amorphous Sr₂₀Ti₂₀O₆₀, C in an interstitial position (Cᵢ), mean over sites / r2SCAN (remark: the same calculation in HSE06 failed its lab check; a learned potential made the glass) / trap level E_t − E_v (+4/+3): 2.57 eV / trap level E_t − E_v (+3/+2): 1.29 eV / trap level E_t − E_v (+2/+1): 2.93 eV / trap level E_t − E_v (+1/0): 2.56 eV / trap level E_t − E_v (0/-1): 2.93 eV / trap level E_t − E_v (-1/-2): 3.11 eV
KIrS2 in R-3m / SCAN (remark: doubtful: it includes the strain energy of another functional's geometry) / E_form: -0.53 eV/atom
trigonal Li₂Nb₆O₃₀Ti₇ in P3, #143 / HSE06 / calculated lowest direct band-gap energy E_dir: 3.941 eV
orthorhombic Rh₂TaZn in Pmmm, #47 / PBEsol+DMFT / largest long-lived d-shell local moment in the paramagnetic state: 0.045 Bohr magnetons / maximum equal-time d-shell moment: 1.193 Bohr magnetons / QP mass enhancement: 1.058